First-principles data

1. C7H8IN (P212121): r2SCAN+rVV10 electron effective mass 6.70 m₀
2. Y3Ag2Zn9 (Immm): r2SCAN imaginary part of the dielectric constant due to interband transitions at 0.5 eV 77, imaginary part of the dielectric constant due to interband transitions at 0.75 eV 57, imaginary part of the dielectric constant due to interband transitions at 1 eV 44, imaginary part of the dielectric constant due to interband transitions at 1.25 eV 36, imaginary part of the dielectric constant due to interband transitions at 1.5 eV 28, imaginary part of the dielectric constant due to interband transitions at 2 eV 18
3. Ti4RhAu (P4/mmm): r2SCAN N(E_F) with SOC 0.49 per eV per atom
4. AcTlSe2 (R-3m): TM calculated energy gap 1.78 eV
5. AgV3O8 (C2/m): r2SCAN hull distance 70 meV/atom, atomization energy per atom 5.46 eV per atom, density ρ 3.86 g/cm3
6. HfPdGa2 (Pnma): r2SCAN formation energy -0.65 eV per atom
7. Ca3Ga2 (C2/c): r2SCAN N(E_F) 0.56 per eV per atom
8. YNiGa3 (I-4m2): r2SCAN 400–700 nm absorption cross section per volume of a sphere in water in the small-particle limit 14 μm²/μm³, 700–1350 nm absorption cross section per volume of a sphere in water in the small-particle limit 7.2 μm²/μm³